r2SCAN+rVV10 run on MoRh3Al2 (space group No. 123) finished: conventional cell volume (6 atoms) = 81.15 Å³
vdW-DF-C09 run on Mg2Zn4SeTe5 (space group No. 156) finished: unit cell volume (12 atoms) = 353.5 Å³
PBEsol run on Ba4Ta2O9 (space group No. 164) finished: unit cell volume = 248.4 Å³, number of atoms in the cell = 15, volume per atom = 16.56 Å³
r2SCAN+D3(BJ) run on Zr2PtS4Se2 (space group No. 12) finished: unit cell volume (Z = 2) = 404.1 Å³
PBE+U run on LiFeF6 (space group No. 148) finished: unit cell volume (hexagonal axes) = 306.5 Å³, number of formula units Z = 3
HSE06 run on InCuTiCl6 (space group P312) finished: volume of the conventional unit cell (9 atoms) = 247.9 Å³
PET-OMAD-S (machine-learned potential) run on MgHg2Zn2Te5 (space group No. 44) finished: volume of the conventional unit cell = 632.3 Å³, number of atoms in the cell = 20
r2SCAN+D4 run on NbRh3 (space group No. 221) finished: unit cell volume = 57.36 Å³, number of formula units Z = 1
r2SCAN run on Be3CaO4 (space group No. 121) finished: unit cell volume = 138.8 Å³, number of atoms in the cell = 16
PET-OMAD-S (machine-learned potential) run on η-Ta2N3 finished: volume of the conventional unit cell = 196.1 Å³, number of atoms in the cell = 20
r2SCAN run on GeSi5N8 (space group P-1) finished: unit cell volume = 299.6 Å³, number of formula units Z = 2, volume per atom = 10.70 Å³
PBEsol run on Ba2TiSnO6 (space group No. 123) finished: volume of the conventional unit cell = 133.2 Å³, number of atoms in the cell = 10
SevenNet-0 (machine-learned potential) run on Fe4Pd3Ni (space group No. 139) finished: unit-cell volume (16 atoms) = 213.0 Å³, volume per atom = 13.31 Å³
SevenNet-0 (machine-learned potential) run on Al4SnO8 (space group C2/m) finished: conventional cell volume (Z = 2) = 282.9 Å³
OFR2 run on HfIn2Sn (space group No. 119) finished: conventional cell volume = 175.4 Å³, number of formula units Z = 2
r2SCAN+D3(BJ) run on HfZrTaSe6 (space group No. 8) finished: unit-cell volume = 433.6 Å³, number of atoms in the cell = 18, volume per atom = 24.09 Å³
r2SCAN run on In (space group I4/mmm) finished: cell volume = 52.60 Å³, number of atoms in the cell = 2, volume per atom = 26.30 Å³
PBEsol run on Ni2CuZn2Si (space group No. 123) finished: cell volume V = 69.30 Å³, number of formula units Z = 1
PBEsol run on PuCu2Si2 (space group No. 139) (remark: not the ground state) finished: volume of the unit cell (10 atoms) = 153.3 Å³
LDA run on NbMoN2 (space group No. 164) finished: volume of the unit cell (4 atoms) = 40.01 Å³
HSE06 run on Na2ZnSnS4 (space group No. 121) finished: cell volume = 399.8 Å³, number of atoms in the cell = 16
HSE06 run on La3SiO2N3 (space group Fmm2) finished: cell volume = 1021 Å³, number of atoms in the cell = 72, volume per atom = 14.18 Å³
rVV10 run on MoVSeTe3 (space group C2/m) finished: conventional cell volume (24 atoms) = 599.6 Å³
LDA+U run on BaSrMoWO8 (space group No. 119) finished: unit cell volume = 409.4 Å³, number of formula units Z = 2
r2SCAN+rVV10 run on KCuS (space group No. 63) finished: unit cell volume (12 atoms) = 317.4 Å³
PBEsol run on MnFe (space group No. 65) (remark: doubtful) finished: unit cell volume = 125.1 Å³, number of formula units Z = 6
r2SCAN run on Tb2Mo2C3 (space group No. 12) finished: unit cell volume (14 atoms) = 209.0 Å³, volume per atom = 14.93 Å³
r2SCAN+D4 run on Mn7SiO12 (space group I41/acd) finished: unit-cell volume = 1658 Å³, number of formula units Z = 8
r2SCAN+rVV10 run on VAg2As2 (space group No. 12) finished: unit-cell volume = 994.2 Å³, number of formula units Z = 12
r2SCAN run on La6AgSi2 (space group Immm) finished: conventional cell volume = 1117 Å³, number of atoms in the cell = 36
TM run on Ta5Fe (space group P4/mmm) finished: conventional cell volume (6 atoms) = 99.92 Å³, volume per atom = 16.65 Å³
optPBE-vdW run on Ba3Hf3Sb5P (space group No. 8) finished: volume of the unit cell = 752.0 Å³, number of atoms in the cell = 24, volume per atom = 31.33 Å³